{"formula": "Sr₂GaNbO₆", "sg": "I4/m, tetragonal", "case": "electrons", "xc": "r2SCAN+SOC", "(S²σ/τ)_max at T = 300 K [×10¹⁰ W/(m K² s)]": 25, "(S²σ/τ)_max at T = 600 K [×10¹⁰ W/(m K² s)]": 48, "(S²σ/τ)_max at T = 900 K [×10¹⁰ W/(m K² s)]": 56}
{"formula": "GaPO₃S", "sg": "P1, triclinic", "case": "electrons", "xc": "r2SCAN+SOC", "S at carrier concentration 1e+18 cm⁻³ and T = 900 K [μV/K]": -552, "S at carrier concentration 1e+19 cm⁻³ and T = 900 K [μV/K]": -355, "S at carrier concentration 1e+20 cm⁻³ and T = 900 K [μV/K]": -171}
{"formula": "TiCuAl2", "sg": "R3m", "xc": "OFR2", "near-Fermi-level density of states (DOS, window half-width ≈ 0.2 eV) [states/eV per atom]": 0.402}
{"formula": "monolayer α-In₂Se₃ (tetrahedral In down)/NbSe₂ interface", "xc": "r2SCAN+rVV10", "unrelaxed W_sep [J/m2]": 0.252, "interfacial spacing [Å]": 3.40, "contact work function [eV]": 5.78, "ΔE_vac on adding the sheet [eV]": 0.856}
{"formula": "Ag₃AuS₂", "sg": "I4₁32, cubic", "xc": "DFT (r2SCAN)", "ΔE_hull [meV/atom]": 6, "E_coh [eV atom⁻¹]": 3.12, "density [g/cm³]": 8.32, "SOC-corrected formation energy [eV atom⁻¹]": -0.125, "expt.": "Ag3AuS2 (uytenbogaardtite, R-3c): density 8.45 g/cm³ (calculated from cell, X-ray)"}
{"formula": "cubic LaTiO3", "sg": "Pm-3m", "case": "(211) surface, ending in half a plane of O over LaTiO", "xc": "DFT (r2SCAN)", "surface energy σ [J/m2]": 1.48}
{"formula": "La2RhAu3Zn4", "sg": "P-4m2", "xc": "DFT (r2SCAN)", "450 nm reflectance [%]": 60, "550 nm reflectance [%]": 53, "633 nm reflectance [%]": 58, "650 nm reflectance [%]": 60}
{"formula": "Ir₂Si/Si(001) Schottky contact, with interfacial Sn", "xc": "r2SCAN with HSE06 band edges", "remark": "this method failed its lab check", "n-type Schottky barrier height [eV]": 0.61, "p-type Schottky barrier height [eV]": 0.51}
{"formula": "Hf₉Ni₁₁", "sg": "I4/m, tetragonal", "case": "pressure: 6 GPa", "xc": "HSE12s", "calculated bandgap energy [eV]": 0.00}
{"formula": "NaBaScSi₂O₇", "sg": "P2₁/m, monoclinic", "xc": "hybrid DFT (HSE06)", "calculated direct gap Eg^dir [eV]": 6.39, "calculated Eg^SOC [eV]": 6.39}
{"formula": "Sc₂Pd₂Bi", "sg": "P4/mbm, tetragonal", "xc": "DFT (r2SCAN)", "plasma energy [eV]": 4.48, "r.m.s. Fermi speed [×10⁵ m/s]": 5.25, "ρλ [×10⁻¹⁶ Ω m²]": 14.3, "plasma frequency along the direction where it is lowest [eV]": 3.09, "maximum Drude plasma frequency [eV]": 6.41, "ρλ product along the best axis [×10⁻¹⁶ Ω m²]": 7.80}
{"formula": "KBaInF6", "sg": "P-31c", "xc": "DFT (r2SCAN)", "cell volume per atom [Å^3/atom]": 18.0}